| formula | symmetry | theory | magnetic moment [μB per atom] |
|---|---|---|---|
| tetragonal GeO4Si | I-4 | hybrid DFT (HSE06) | 0.00 |